Simulation summary

Sr2CuNiCoFeN4 in Pccm was studied in r2SCAN, where its net moment equals 0.00 μB/formula unit.

Within r2SCAN+rVV10, perovskite potassium trifluoronickelate in Pm-3m, #221 is found to have a net moment of 0.00 μB/formula unit.

Within r2SCAN+rVV10, AgNbS₂ in P6₃/mmc, #194 is found to have a net moment of 0.00 μB/formula unit.

Ta₂Ga in I4/mcm, #140 was studied in r2SCAN, where its net moment equals 0.00 μB/formula unit.

KAlW2O8 in P-3m1 was studied in r2SCAN, where its net moment equals 0.00 μB/formula unit.

Within r2SCAN+rVV10, TbErBr3 in Pbam (remark: 4f moments left out) is found to have a net moment of 0.00 μB/formula unit.

Sc4C2F in R-3m was studied in r2SCAN, where its net moment equals 0.00 μB/formula unit.

BaYMn₂S₅ in P4/mmm, #123 was studied in r2SCAN, where its net moment equals 0.00 μB/formula unit.